DFT results

cubic perovskite barium titanium oxide was studied in r²SCAN, where its V$_{zz}$(Ba) equals 0.00 ×10²¹ V/m², its V$_{zz}$(Ti) equals 0.00 ×10²¹ V/m², its V$_{zz}$(O) equals 2.92 ×10²¹ V/m², its η of the EFG at O equals 0.00, its magnitude of the O quadrupole coupling constant equals 1.81 MHz and its O NQR frequency ν$_{NQR}$ (highest line) equals 0.542 MHz.

Ba$_{2}$F$_{8}$W [C2/m] was studied in r2SCAN+U, where its V$_{zz}$(Ba) equals 11.3 ×10²¹ V/m², its η of the EFG at Ba equals 0.04, its magnitude of the Ba quadrupole coupling constant equals 64.5 MHz, its Ba NQR frequency ν$_{NQR}$ (highest line) equals 32.2 MHz, its V$_{zz}$(W) equals 24.2 ×10²¹ V/m² and its η of the EFG at W equals 0.90.

Within r2SCAN+rVV10, C8H11CdN9O10 [P-1] is found to have a V$_{zz}$(Cd) of -7.20 ×10²¹ V/m² and a η of the EFG at Cd of 0.16.

OScY$_{2}$Zn [P4/mmm] was studied in r²SCAN, where its V$_{zz}$(Zn) equals -1.86 ×10²¹ V/m², its η of the EFG at Zn equals 0.00, its magnitude of the Zn quadrupole coupling constant equals 5.48 MHz, its Zn NQR frequency ν$_{NQR}$ (highest line) equals 1.64 MHz, its V$_{zz}$(O) equals 0.31 ×10²¹ V/m² and its η of the EFG at O equals 0.00.

Ta2PtTe6 [C2/m] was studied in r2SCAN+rVV10, where its V$_{zz}$(Ta) equals 9.22 ×10²¹ V/m², its η of the EFG at Ta equals 0.11, its magnitude of the Ta quadrupole coupling constant equals 707 MHz and its Ta NQR frequency ν$_{NQR}$ (highest line) equals 151 MHz.

Cl$_{6}$InNa$_{2}$Np [R3] was studied in r2SCAN+U, where its V$_{zz}$(In) equals 2.14 ×10²¹ V/m², its η of the EFG at In equals 0.00, its magnitude of the In quadrupole coupling constant equals 40.0 MHz and its In NQR frequency ν$_{NQR}$ (highest line) equals 6.67 MHz.

F$_{6}$In$_{2}$ScTl [R$\bar{3}$] was studied in r²SCAN, where its V$_{zz}$(In) equals -9.01 ×10²¹ V/m², its η of the EFG at In equals 0.00, its magnitude of the In quadrupole coupling constant equals 168 MHz, its In NQR frequency ν$_{NQR}$ (highest line) equals 28.0 MHz, its V$_{zz}$(F) equals -2.37 ×10²¹ V/m² and its η of the EFG at F equals 0.20.

Within r2SCAN+rVV10, Cl$_{6}$Cs$_{2}$InTl [Fm$\bar{3}$m] is found to have a V$_{zz}$(Cs) of 0.00 ×10²¹ V/m², a V$_{zz}$(Tl) of 0.00 ×10²¹ V/m², a V$_{zz}$(In) of 0.00 ×10²¹ V/m², a V$_{zz}$(Cl) of 11.5 ×10²¹ V/m², a η of the EFG at Cl of 0.00 and a magnitude of the Cl quadrupole coupling constant of 22.7 MHz.